Computed values

Al4Au4Sr3 (I-43m) by r²SCAN => colour CIELAB (L*) 80, colour CIELAB (a*) 2, colour CIELAB (b*) 1, colour CIELAB (C*) 2
Cu4Au3Zn (Immm) by r²SCAN => colour CIELAB (L*) 86, colour CIELAB (a*) 2, colour CIELAB (b*) 14, colour CIELAB (C*) 14
PtPd4Zr (Cmmm) by r²SCAN => colour CIELAB (L*) 80, colour CIELAB (a*) -2, colour CIELAB (b*) -2, colour CIELAB (C*) 2
Bi2Ga2In3 (C2/m) by r2SCAN+rVV10 => colour CIELAB (L*) 90, colour CIELAB (a*) 0.00, colour CIELAB (b*) -1, colour CIELAB (C*) 1
Cu2PdMg (P4/mmm) by r²SCAN => colour CIELAB (L*) 84, colour CIELAB (a*) 3, colour CIELAB (b*) 7, colour CIELAB (C*) 8
HoNi2Ge2 (I4/mmm) by r²SCAN => colour CIELAB (L*) 69, colour CIELAB (b*) -2, colour CIELAB (C*) 2
GaNi4La2Si (P-3m1) by r²SCAN => colour CIELAB (L*) 77, colour CIELAB (a*) 2, colour CIELAB (b*) 4, colour CIELAB (C*) 5
NiAu5In4 (C2/m) by r²SCAN => colour CIELAB (L*) 84, colour CIELAB (a*) 4, colour CIELAB (b*) 0.00, colour CIELAB (C*) 4
YMg5Sn6 (C2/m) by r²SCAN => colour CIELAB (L*) 85, colour CIELAB (a*) 0.00, colour CIELAB (b*) -2, colour CIELAB (C*) 2
Nb3Rh (Pm-3n) by r²SCAN => colour CIELAB (L*) 85, colour CIELAB (a*) -2, colour CIELAB (b*) 0.00, colour CIELAB (C*) 2
In2Ni4ZrSc (P-6m2) by r²SCAN => colour CIELAB (L*) 71, colour CIELAB (a*) -1, colour CIELAB (b*) -6, colour CIELAB (C*) 6
AuCuRhY (Pmmm) by r²SCAN => colour CIELAB (L*) 81, colour CIELAB (a*) 0.00, colour CIELAB (b*) 1, colour CIELAB (C*) 1